{"compound": "CNH6F", "space_group": "R3m", "system": "+1.5% biaxial strain in the (0001) plane", "method": "PBEsol+D3(BJ)", "remark": "without LO-TO splitting", "ω_max(Γ) [1/cm]": 3013}
{"compound": "Cr1 Cu1 P2 S6", "space_group": "P21/c", "method": "r²SCAN+rVV10", "computed band-gap energy [eV]": 1.47}
{"compound": "ScAgGe2", "space_group": "P4/mmm", "method": "r²SCAN", "scandium electric field gradient (Vzz) [×10²¹ V/m²]": -0.22, "electric field gradient asymmetry η at the scandium nucleus": 0.00, "unsigned quadrupole coupling constant (QCC) of Sc [MHz]": 1.19, "highest Sc NQR frequency [MHz]": 0.255, "silver electric field gradient (Vzz) [×10²¹ V/m²]": 0.83, "electric field gradient asymmetry η at the silver nucleus": 0.00}
{"compound": "Hf1 La2 Mg1 O6", "space_group": "R3", "method": "DD-r²SCANH", "computed band-gap energy [eV]": 7.14}
{"compound": "Sn3PtS4Se2Te2", "space_group": "Cm", "method": "rVV10", "atomic volume [A^3/atom]": 25.6}
{"compound": "Bi1 F7 Ge1", "space_group": "P21", "system": "hole-type charge carriers", "method": "r²SCAN + SOC", "Seebeck coefficient at 900 K and a carrier concentration of 1e+18 cm⁻³ [μV/K]": 699, "Seebeck coefficient at 900 K and a carrier concentration of 1e+19 cm⁻³ [μV/K]": 501, "Seebeck coefficient at 900 K and a carrier concentration of 1e+20 cm⁻³ [μV/K]": 305, "Seebeck coefficient at 900 K and a carrier concentration of 1e+21 cm⁻³ [μV/K]": 126}
{"compound": "K2B2S7", "space_group": "C2/c", "system": "at 300 K", "method": "r²SCAN", "single-grain lattice thermal conductivity κl (a axis, 100 nm grain) [W/m-K]": 1.1, "κL ∥ b (within one 100 nm grain) [W/m-K]": 0.59, "lattice thermal conductivity κL of an individual 100 nm crystallite along the c axis [W/m-K]": 0.78}
{"compound": "VCo2Pt2", "space_group": "Cmcm", "method": "r²SCAN", "computed band-gap energy [eV]": 0.00}
{"compound": "Ag2 Br6 K1 Y1", "space_group": "R3", "method": "HSE06", "computed minimum vertical gap between the valence and conduction bands [eV]": 3.45, "bandgap calculated with spin–orbit coupling (SOC) [eV]": 3.40}
{"compound": "CuAu-ordered GaAlN2", "system": "magnesium atom occupying a gallium lattice site, in the growth that favours it most", "method": "r²SCAN with HSE06 band edges", "remark": "further charges may be stable", "E_form (EF at midgap) [eV]": 0.88}
{"compound": "Ag1 Cl6 Sr1 Y1", "space_group": "P-31c", "method": "r²SCAN+rVV10", "average QTAIM atomic volume of Ag [Å3]": 19.3, "average QTAIM atomic volume of Sr [Å3]": 19.1, "average QTAIM atomic volume of Y [Å3]": 13.9, "average QTAIM atomic volume of Cl [Å3]": 33.1}
{"compound": "As2 Ba2 Ca2 O1", "space_group": "I4/mmm", "system": "n-type carriers", "method": "r²SCAN + SOC", "remark": "The undoped crystal's own electrons and holes change the coefficient by 10 μV/K or more up to 10¹⁸ per cm³ at 900 K, and the second set's often at heavier doping and lower temperature too. Those values hang on the gap, and on giving electrons and holes the same relaxation time. r2SCAN usually makes a gap too narrow. HSE06 gives these bands a gap of 0.97 eV", "Seebeck coefficient at 600 K and a carrier concentration of 1e+18 cm⁻³ [μV/K]": -446, "Seebeck coefficient at 600 K and a carrier concentration of 1e+19 cm⁻³ [μV/K]": -254, "Seebeck coefficient at 600 K and a carrier concentration of 1e+20 cm⁻³ [μV/K]": -100}
{"compound": "La1 Ru2 Si4 Y1", "space_group": "Pm", "method": "r²SCAN", "Im ε_inter at ħω = 3 eV": 14, "Im ε_inter at ħω = 5 eV": 9.2}
{"compound": "BaCrTeO6", "space_group": "C2", "method": "r²SCAN", "maximum phonon frequency [1/cm]": 731, "frequency of the uppermost LO branch as q → 0 [1/cm]": 729, "mean vibrational frequency [1/cm]": 375, "Debye temperature θD from the average phonon frequency [K]": 719, "phonon zero-point energy EZP [meV per atom]": 69.7}
{"compound": "P1 Pt1 Ru1", "space_group": "F-43m", "method": "HSE12", "atomic volume [A^3/atom]": 14.1}
{"compound": "Cu1 F3 V1", "space_group": "P3", "method": "r²SCAN+U", "total magnetic moment per atom [μB/atom]": 0.35}
{"compound": "Pd2PtIn", "space_group": "Pmmn", "method": "r²SCAN", "palladium 4d density of states at the Fermi energy per eV per palladium atom": 0.29, "platinum 5d density of states at the Fermi energy per eV per platinum atom": 0.45, "indium 5s density of states at the Fermi energy per eV per indium atom": 0.067, "indium 5p density of states at the Fermi energy per eV per indium atom": 0.25}
{"compound": "Ag1 Au1 Ba6", "space_group": "R-3", "method": "r²SCAN", "5p-projected electron count per Ba site in the occupied bands": 6.0, "barium 5p band centre (filled states only, Fermi level at zero) [eV]": -14.74, "4d-projected electron count per Ag site in the occupied bands": 9.9, "silver 4d band centre (filled states only, Fermi level at zero) [eV]": -5.20, "5d-projected electron count per Au site in the occupied bands": 9.8, "gold 5d band centre (filled states only, Fermi level at zero) [eV]": -4.92}
{"compound": "As1 Au4 La1", "space_group": "F-43m", "method": "r²SCAN", "bulk modulus K [GPa]": 114}
{"compound": "Cd3 Hg1 S4", "space_group": "P-43m", "system": "fluorine atom occupying a sulfur lattice site, in the growth that favours it most", "method": "r²SCAN+rVV10 with HSE06 band edges", "remark": "further charges may be stable", "formation energy (charge +1, Fermi level at VBM) [eV]": -0.17, "formation energy (charge -1, Fermi level at VBM) [eV]": 2.96}
{"compound": "Ag1 In1 Se3 Zn1", "space_group": "Cm", "system": "aluminum atom occupying a zinc lattice site", "method": "r²SCAN+rVV10 with HSE06 band edges", "trap level Et − Ev (0/1+) [eV]": 0.94, "trap depth Ec − Et (0/1+) [eV]": 0.01}
{"compound": "Cl8 K1 Sn2 Ti1", "space_group": "P2/m", "method": "r²SCAN+U+rVV10", "potassium electric field gradient (Vzz) [×10²¹ V/m²]": -1.68, "electric field gradient asymmetry η at the potassium nucleus": 0.33, "unsigned quadrupole coupling constant (QCC) of K [MHz]": 2.44, "highest K NQR frequency [MHz]": 1.24, "titanium electric field gradient (Vzz) [×10²¹ V/m²]": 6.94, "electric field gradient asymmetry η at the titanium nucleus": 0.04}
{"compound": "LaNiIrAl5", "space_group": "Imm2", "method": "r²SCAN", "minimum Ni–Al interatomic distance [Å]": 2.26, "minimum Ir–Al interatomic distance [Å]": 2.38, "minimum La–Ni interatomic distance [Å]": 3.24}
{"compound": "SrP", "space_group": "P-62m", "method": "r²SCAN + SOC", "remark": "The undoped crystal's own electrons and holes change the coefficient by 10 μV/K or more up to 10¹⁹ per cm³ at 900 K, and the second set's often at heavier doping and lower temperature too. Those values hang on the gap, and on giving electrons and holes the same relaxation time. r2SCAN usually makes a gap too narrow. HSE06 gives these bands a gap of 1.12 eV", "equilibrium electron-hole pair density of the undoped crystal at 600 K [cm^-3]": 3.6e+16, "equilibrium electron-hole pair density of the undoped crystal at 900 K [cm^-3]": 9e+17}